Simulation summary

1T-TiS₂, Ti interstitial
functional: HSE06
remark: further charges may be stable
(4+/3+) transition level above the valence band: 0.59 eV
(4+/3+) transition level below the conduction band: 0.04 eV
(3+/2+) triple donor level above the valence band: 0.60 eV
(3+/2+) triple donor level below the conduction band: 0.02 eV
(2+/+) double donor level above the valence band: 0.62 eV
(2+/+) double donor level below the conduction band: 0.00 eV